Computed values

1. MnFeCo6 in I4/mmm, tetragonal: PET-OMat-S (machine-learned potential) volume of the conventional unit cell 164.0 Å³, number of formula units Z 2, volume per atom 10.25 Å³
2. GeSb2Te4 in I-4m2: r2SCAN meta-GGA volume of the conventional unit cell 445.0 Å³, number of atoms in the cell 14
3. AuTe2Cl in Cm, monoclinic: DFT (PBEsol) volume of the conventional unit cell 222.0 Å³, number of atoms in the cell 8, volume per atom 27.75 Å³
4. NiGe in P4/nmm, tetragonal: OFR2 volume of the conventional unit cell 51.47 Å³, number of atoms in the cell 4, volume per atom 12.87 Å³
5. UFeGa in P-62m, hexagonal: DFT (PBEsol) volume of the conventional unit cell 140.2 Å³, number of atoms in the cell 9
6. Li3CuCl4 in R3m: DFT-LDA volume of the conventional unit cell (hexagonal axes) 450.9 Å³, number of atoms in the cell 24
7. Y3Au3Ag3In2Ga in Imm2: HSE06 hybrid DFT volume of the conventional unit cell (24 atoms) 494.2 Å³
8. Sn in P6_3/mmc, hexagonal: LAK volume of the conventional unit cell 304.3 Å³, number of atoms in the cell 8